DFT results

r2SCAN meta-GGA run on tetragonal Au4Rh (I4/m, no. 87) finished: E_f = 0.10 eV/atom
r2SCAN meta-GGA run on rhombohedral B18MnTa8 (R-3m, no. 166) finished: E_f = -0.66 eV/atom
r²SCAN+U run on Li3Cu2W4O16 (P1) finished: E_f = -1.96 eV/atom
r²SCAN+rVV10 run on Gd-211 (Gd-211) finished: E_f = -2.98 eV/atom
revTPSS run on trigonal In2S6Zn3 (P3m1, no. 156) finished: E_f = -0.59 eV/atom
r2SCAN meta-GGA run on hexagonal MgNi3Si2 (P6_3/mmc, no. 194) finished: E_f = -0.47 eV/atom
WC run on orthorhombic Al2As3B (Imm2, no. 44) (remark: doubtful: it includes the strain energy of another functional's geometry) finished: E_f = -0.18 eV/atom
r2SCAN meta-GGA run on monoclinic Cd2K3RbSn2 (Pm, no. 6) finished: E_f = -0.29 eV/atom
r²SCAN+D3(BJ) run on orthorhombic Se5Zr (Cmcm, no. 63) finished: E_f = -0.79 eV/atom
GGA-PBEsol run on hexagonal CHfNbSe (P-6m2, no. 187) finished: E_f = -1.01 eV/atom
HSE06 hybrid DFT run on monoclinic CuInMg2Se4 (Cm, no. 8) finished: E_f = -0.98 eV/atom
r²SCAN+U run on trigonal BaF6KMo (P-31c, no. 163) finished: E_f = -3.31 eV/atom
r2SCAN meta-GGA run on Lu0.25Tb0.75VO4 (I41/amd), random alloy finished: E_f = -3.29 eV/atom
r2SCAN meta-GGA run on tetragonal Mn4Sc4Si7 (I4/mmm, no. 139) finished: E_f = -0.61 eV/atom
r2SCAN meta-GGA run on monoclinic Al2Li2Mg2N6Sr3 (Cm, no. 8) finished: E_f = -1.01 eV/atom
r2SCAN meta-GGA run on tetragonal BrCdCl2K (P4/mmm, no. 123) finished: E_f = -1.63 eV/atom
r²SCAN+rVV10 run on triclinic C28H34N8O8S2 (P-1, no. 2) finished: E_f = -0.26 eV/atom
r²SCAN+rVV10 run on monoclinic C7H7NO2 (P2_1, no. 4) finished: E_f = -0.30 eV/atom
HSE06 hybrid DFT run on rhombohedral BaO6SrZr2 (R3m, no. 160) (remark: doubtful: it includes the strain energy of another functional's geometry) finished: E_f = -3.45 eV/atom
r2SCAN meta-GGA run on rhombohedral Ba6O18Sc2W3 (R-3m, no. 166) finished: E_f = -3.15 eV/atom
r²SCAN+rVV10, corrected for spin-orbit coupling run on monoclinic K2S5Sn2 (C2/c, no. 15) finished: E_f = -0.93 eV/atom
GGA-PBEsol run on hexagonal FeMn (P6mm, no. 183) (remark: doubtful) finished: E_f = 0.05 eV/atom
HSE06 hybrid DFT run on monoclinic CN2Ta3 (Cm, no. 8) (remark: doubtful: it includes the strain energy of another functional's geometry) finished: E_f = -0.96 eV/atom
r2SCAN meta-GGA run on rhombohedral SbSc2Se (R-3m, no. 166) finished: E_f = -1.46 eV/atom